Calculated properties

KRe2O4F7 (space group P2/c); r2SCAN+rVV10; cell volume V: 383.0 Å³; number of atoms in the cell: 28; volume per atom: 13.68 Å³
RuRb2Cl4Br2 (space group I4/mmm); rMS-RPBEl; cell volume: 641.2 Å³; number of formula units Z: 2
La5NSe4 (space group I4/mmm); r2SCAN+rVV10; unit-cell volume: 528.6 Å³; number of atoms in the cell: 20; volume per atom: 26.43 Å³
CdLi2GeS4 (space group Fmm2); PET-MAD-S 1.6 (machine-learned potential); cell volume (Z = 4): 676.7 Å³
Ta2NiPt (space group P4mm); DFT (r2SCAN); volume of the unit cell: 62.00 Å³; number of formula units Z: 1
ruthenium tantalum carbide Ru2Ta2C3 (space group C2/m); MACE-MPA-0 (machine-learned potential); conventional cell volume (Z = 2): 162.9 Å³
GaIn2P3 (space group P3m1); DFT (LDA); unit cell volume: 137.8 Å³; number of formula units Z: 1
NaCl-type HgO; r2SCAN+D3(BJ); volume of the unit cell (Z = 4): 114.6 Å³; volume per atom: 14.33 Å³
MgAu5Sn (space group P4/mmm); DFT (r2SCAN); volume of the unit cell (Z = 1): 135.6 Å³
magnesium cadmium zinc sulfide MgCdZn4S6 (space group Pmm2); DFT (r2SCAN); unit-cell volume (Z = 1): 251.6 Å³
barium zirconium oxide Ba4ZrO6 (space group R-3c); DFT (r2SCAN); unit cell volume (hexagonal axes): 1214 Å³; number of formula units Z: 6; volume per atom: 18.39 Å³
beryllium oxide BeO (space group F-43m); DFT (PBEsol); unit cell volume: 55.00 Å³; number of formula units Z: 4
rock-salt CsH; PET-OMAD-S (machine-learned potential); unit cell volume (8 atoms): 244.5 Å³
CsSrBr2Cl (space group P4/mmm); r2SCAN+rVV10; unit cell volume (5 atoms): 196.8 Å³; volume per atom: 39.36 Å³
HfSn4S4Se6 (space group P3m1); PET-OMat-S+D3(BJ) (machine-learned potential); unit cell volume: 364.1 Å³; number of formula units Z: 1
Zn6S5Te (space group P3m1); MACE-MPA-0 (machine-learned potential); cell volume (Z = 1): 259.3 Å³; volume per atom: 21.61 Å³
Ba3Zr2S7 (space group I4/mmm); SevenNet-l3i5 (machine-learned potential); unit cell volume: 657.1 Å³; number of formula units Z: 2
thulium manganese phosphide Tm2Mn12P7 (space group P-6); DFT (r2SCAN); cell volume (Z = 1): 290.8 Å³
TiTaCN (space group P4/mmm); DFT (PBE); volume of the unit cell (Z = 1): 41.87 Å³; volume per atom: 10.47 Å³
Ni3CuAl2 intermetallic (space group P3m1); DFT (PBEsol); unit cell volume: 70.55 Å³; number of formula units Z: 1
ZnSr2AsSb (space group P21/m); MACE-MPA-0 (machine-learned potential); unit cell volume: 317.2 Å³; number of atoms in the cell: 10
yttrium gallium oxide Y4Ga2O (space group P21/m); DFT (r2SCAN); volume of the conventional unit cell: 341.6 Å³; number of atoms in the cell: 14
barium phosphide Ba3P4 (space group Fdd2); DFT (PBE); cell volume (56 atoms): 1723 Å³
PbHf4GeAs6 (space group I-42m); hybrid DFT (HSE06); unit cell volume: 471.4 Å³; number of atoms in the cell: 24
CsTi3Bi5 (space group P6/mmm); DFT (r2SCAN); unit cell volume (Z = 1): 284.3 Å³
Ti8BeCa7Te8O48 (space group P312); HSEsol; unit cell volume: 875.5 Å³; number of atoms in the cell: 72
SnZn2Mg2Ge3O12 (space group R3); MACE-MPA-0 (machine-learned potential); cell volume V (hexagonal axes): 636.5 Å³; number of atoms in the cell: 60
Pb5S2Se3 (space group Immm); DFT (r2SCAN); unit-cell volume: 566.9 Å³; number of formula units Z: 2
Bi3AlN4 (space group P-43m); PET-MAD-S 1.6 (machine-learned potential); volume of the conventional unit cell (8 atoms): 141.8 Å³
Ir2Al3 (space group I4/mmm); PET-MAD-S 1.6 (machine-learned potential); volume of the conventional unit cell (10 atoms): 140.0 Å³; volume per atom: 14.00 Å³
La2Pt3ZnGa4 intermetallic (space group P-4m2); DFT (r2SCAN); cell volume V: 195.9 Å³; number of atoms in the cell: 10
Sc8MnFeCu6 (space group Fmmm); DFT (r2SCAN); volume of the conventional unit cell: 1103 Å³; number of formula units Z: 4